| Compound | Symmetry | System | Functional | Result |
|---|---|---|---|---|
| cubic ordered Ta0.75Nb0.25Tc | #229 | spin-orbit: if heavy | the Boltzmann equation for a metal (on r²SCAN's electron-phonon coupling, with PBEsol's spin-orbit correction) | phonon-limited resistivity at 300 K 4.18 μΩ cm; phonon-limited resistivity at 300 K along the best direction in r2SCAN, with any correction for spin-orbit coupling 4.18 μΩ cm; ratio of the highest to the lowest resistivity by direction in r2SCAN, with any correction for spin-orbit coupling 1.00; mean free path of electrons at 300 K in r2SCAN, with any correction for spin-orbit coupling 43.5 nm; Drude lifetime of the electrons at 300 K in r2SCAN, with any correction for spin-orbit coupling 41.4 fs; resistivity at 300 K of a square wire 8 nm wide in r2SCAN, with any correction for spin-orbit coupling 23.3 μΩ cm |
| CmScRh2 | P4/mmm | - | phonons alone in PBEsol, with the spins held in order, at 300 K | phonon-limited resistivity at 300 K 13.85 μΩ cm; phonon-limited mean free path of electrons at 300 K 13.8 nm |